Simulation summary

- Dy3S2Cl5 (Pnma): DFT-r2SCAN phonon entropy S_ph(50 K) 44 J/(mol K), phonon entropy S_ph(100 K) 126 J/(mol K), phonon entropy S_ph(200 K) 259 J/(mol K), phonon entropy S_ph(298 K) 349 J/(mol K), phonon entropy S_ph(600 K) 518 J/(mol K), phonon entropy S_ph(1000 K) 644 J/(mol K)
- NbZr5Tm2 (Amm2): r2SCAN, quasi-harmonic to first order, at constant pressure, with the electrons' part, if any r2SCAN isobaric heat capacity at 300 K 200.0 J/(mol K)
- KIO4 (I41/a): DFT-r2SCAN constant-volume heat capacity at 50 K 36.0 J/(mol K), constant-volume heat capacity at 100 K 70.2 J/(mol K), constant-volume heat capacity at 200 K 101.4 J/(mol K), constant-volume heat capacity at 298 K 117.0 J/(mol K), constant-volume heat capacity at 600 K 138.0 J/(mol K), constant-volume heat capacity at 1000 K 145.2 J/(mol K)
- Nb2CAs MAX phase (P63/mmc): r2SCAN with the coupling to phonons electronic heat capacity coefficient γ_el (r2SCAN functional) 4.49 mJ/(mol K²); vs lab value: Sommerfeld coefficient = 4.72 mJ/(mol K²) (MAX phase, low-temperature heat capacity)